DFT results

Crystal & Symmetry & Case & Method & Result \\
\hline
Ho(OH)2Cl & P21/m & at 300 K & r²SCAN+rVV10 & wavenumber below which modes carry 50% of the heat in a polycrystal with 100 nm grains 73 cm-1 \\
La2 Ni1 O6 Sn1 & P2$_{1}$/c, No. 14 & at T = 600 K & r²SCAN+U & wavenumber below which modes carry 50% of the heat in a polycrystal with 100 nm grains 60 cm-1; wavenumber below which modes carry 90% of the heat in a polycrystal with 100 nm grains 222 cm-1 \\
Be3 P2 & P4$_{2}$/nmc, No. 137 & at T = 600 K & r2SCAN & wavenumber below which modes carry 50% of the heat in a polycrystal with 100 nm grains 127 cm-1; wavenumber below which modes carry 90% of the heat in a polycrystal with 100 nm grains 227 cm-1 \\
HoAsS & Pnma & at 600 K & r2SCAN & wavenumber below which modes carry 50% of the heat in a polycrystal with 100 nm grains 92 cm-1; wavenumber below which modes carry 90% of the heat in a polycrystal with 100 nm grains 187 cm-1 \\
Ga1 Na1 Te2 & I4/mcm, No. 140 & at T = 300 K & r²SCAN+rVV10 & wavenumber below which modes carry 50% of the heat in a polycrystal with 100 nm grains 54 cm-1; wavenumber below which modes carry 90% of the heat in a polycrystal with 100 nm grains 201 cm-1 \\
Nd1 O1 P1 Zn1 & R-3m, No. 166 & at T = 300 K & r2SCAN & wavenumber below which modes carry 50% of the heat in a polycrystal with 100 nm grains 79 cm-1; wavenumber below which modes carry 90% of the heat in a polycrystal with 100 nm grains 141 cm-1 \\
Ba3 Mn1 O9 Ru2 & P-3m1, No. 164 & at T = 600 K & r²SCAN+U & wavenumber below which modes carry 50% of the heat in a polycrystal with 100 nm grains 75 cm-1; wavenumber below which modes carry 90% of the heat in a polycrystal with 100 nm grains 212 cm-1 \\
Sr2YSbO6 & P21/c & at 600 K & r2SCAN & wavenumber below which modes carry 50% of the heat in a polycrystal with 100 nm grains 66 cm-1; wavenumber below which modes carry 90% of the heat in a polycrystal with 100 nm grains 253 cm-1 \\
P2 Sn1 Zn1 & P-4m2, No. 115 & at T = 600 K & r2SCAN & wavenumber below which modes carry 50% of the heat in a polycrystal with 100 nm grains 75 cm-1; wavenumber below which modes carry 90% of the heat in a polycrystal with 100 nm grains 116 cm-1 \\
Ca6 S5 & C2/m, No. 12 & at T = 600 K & r²SCAN+rVV10 & wavenumber below which modes carry 50% of the heat in a polycrystal with 100 nm grains 102 cm-1; wavenumber below which modes carry 90% of the heat in a polycrystal with 100 nm grains 192 cm-1 \\
Bi2 O5 Ti1 & Cmc2$_{1}$, No. 36 & at T = 300 K & r2SCAN & wavenumber below which modes carry 50% of the heat in a polycrystal with 100 nm grains 53 cm-1; wavenumber below which modes carry 90% of the heat in a polycrystal with 100 nm grains 533 cm-1 \\
Sr6CdSn(BO3)6 & R-3 & at 600 K & r2SCAN & wavenumber below which modes carry 50% of the heat in a polycrystal with 100 nm grains 51 cm-1; wavenumber below which modes carry 90% of the heat in a polycrystal with 100 nm grains 141 cm-1 \\
Al5 La3 O12 & Ia-3d, No. 230 & at T = 300 K & r2SCAN & wavenumber below which modes carry 50% of the heat in a polycrystal with 100 nm grains 65 cm-1; wavenumber below which modes carry 90% of the heat in a polycrystal with 100 nm grains 290 cm-1 \\
CuIn5S8 & F-43m & at 300 K & r2SCAN & wavenumber below which modes carry 50% of the heat in a polycrystal with 100 nm grains 47 cm-1; wavenumber below which modes carry 90% of the heat in a polycrystal with 100 nm grains 119 cm-1 \\
Ag1 Al1 Ge1 O4 & I-4, No. 82 & at T = 600 K & r2SCAN & wavenumber below which modes carry 50% of the heat in a polycrystal with 100 nm grains 71 cm-1; wavenumber below which modes carry 90% of the heat in a polycrystal with 100 nm grains 301 cm-1 \\
hexagonal Ga$_{2}$S$_{3}$ & - & at T = 300 K & r2SCAN & wavenumber below which modes carry 50% of the heat in a polycrystal with 100 nm grains 52 cm-1; wavenumber below which modes carry 90% of the heat in a polycrystal with 100 nm grains 104 cm-1 \\
Ba2 Cr3 O7 Y1 & Pmmm, No. 47 & at T = 300 K & r²SCAN+U & wavenumber below which modes carry 50% of the heat in a polycrystal with 100 nm grains 108 cm-1; wavenumber below which modes carry 90% of the heat in a polycrystal with 100 nm grains 363 cm-1 \\
delafossite CuRhO$_{2}$ & R-3m, No. 166 & at T = 600 K & r2SCAN & wavenumber below which modes carry 50% of the heat in a polycrystal with 100 nm grains 164 cm-1; wavenumber below which modes carry 90% of the heat in a polycrystal with 100 nm grains 261 cm-1 \\
B2 Mn1 O6 Sr2 & C2/m, No. 12 & at T = 300 K & r²SCAN+U & wavenumber below which modes carry 50% of the heat in a polycrystal with 100 nm grains 78 cm-1; wavenumber below which modes carry 90% of the heat in a polycrystal with 100 nm grains 242 cm-1 \\
Ba1 Ca1 Cd1 Sb2 & Cmc2$_{1}$, No. 36 & at T = 600 K & r²SCAN+rVV10 & wavenumber below which modes carry 50% of the heat in a polycrystal with 100 nm grains 40 cm-1; wavenumber below which modes carry 90% of the heat in a polycrystal with 100 nm grains 105 cm-1 \\
As1 Ge1 In1 S1 & P3m1, No. 156 & at T = 300 K & r²SCAN+rVV10 & wavenumber below which modes carry 50% of the heat in a polycrystal with 100 nm grains 68 cm-1; wavenumber below which modes carry 90% of the heat in a polycrystal with 100 nm grains 112 cm-1 \\
Mo1 Se1 Te3 W1 & P3m1, No. 156 & at T = 600 K & r²SCAN+rVV10 & wavenumber below which modes carry 50% of the heat in a polycrystal with 100 nm grains 63 cm-1; wavenumber below which modes carry 90% of the heat in a polycrystal with 100 nm grains 103 cm-1 \\
Ag1 O14 P4 Ru2 & P-1, No. 2 & at T = 300 K & r2SCAN & wavenumber below which modes carry 90% of the heat in a polycrystal with 100 nm grains 301 cm-1 \\
Ag1 La3 S7 Si1 & P6$_{3}$, No. 173 & at T = 300 K & r2SCAN & wavenumber below which modes carry 50% of the heat in a polycrystal with 100 nm grains 48 cm-1; wavenumber below which modes carry 90% of the heat in a polycrystal with 100 nm grains 102 cm-1 \\
Ge1 Hf1 Te4 & Cmc2$_{1}$, No. 36 & at T = 300 K & r²SCAN+rVV10 & wavenumber below which modes carry 50% of the heat in a polycrystal with 100 nm grains 42 cm-1; wavenumber below which modes carry 90% of the heat in a polycrystal with 100 nm grains 84 cm-1 \\
Ba2 Ge1 O1 Zn1 & P2$_{1}$/m, No. 11 & at T = 300 K & r²SCAN+rVV10 & wavenumber below which modes carry 50% of the heat in a polycrystal with 100 nm grains 44 cm-1; wavenumber below which modes carry 90% of the heat in a polycrystal with 100 nm grains 105 cm-1 \\
O9 P3 Ru1 & P-1, No. 2 & at T = 300 K & r2SCAN & wavenumber below which modes carry 50% of the heat in a polycrystal with 100 nm grains 82 cm-1; wavenumber below which modes carry 90% of the heat in a polycrystal with 100 nm grains 262 cm-1 \\
Ba1 Ga1 La1 O4 & P2$_{1}$2$_{1}$2$_{1}$, No. 19 & at T = 600 K & r2SCAN & wavenumber below which modes carry 50% of the heat in a polycrystal with 100 nm grains 48 cm-1; wavenumber below which modes carry 90% of the heat in a polycrystal with 100 nm grains 214 cm-1 \\
SrNb8O14 & Pbam & at 300 K & r2SCAN & wavenumber below which modes carry 50% of the heat in a polycrystal with 100 nm grains 90 cm-1; wavenumber below which modes carry 90% of the heat in a polycrystal with 100 nm grains 258 cm-1 \\
Li4 O4 Pb1 & Cmcm, No. 63 & at T = 300 K & r2SCAN & wavenumber below which modes carry 50% of the heat in a polycrystal with 100 nm grains 70 cm-1; wavenumber below which modes carry 90% of the heat in a polycrystal with 100 nm grains 307 cm-1 \\
F2 Gd2 O1 Se1 & P6$_{3}$/m, No. 176 & at T = 300 K & r2SCAN & wavenumber below which modes carry 50% of the heat in a polycrystal with 100 nm grains 66 cm-1; wavenumber below which modes carry 90% of the heat in a polycrystal with 100 nm grains 143 cm-1 \\
BiIn2IrO8 & Cmmm & at 300 K & r2SCAN & wavenumber below which modes carry 50% of the heat in a polycrystal with 100 nm grains 92 cm-1; wavenumber below which modes carry 90% of the heat in a polycrystal with 100 nm grains 208 cm-1 \\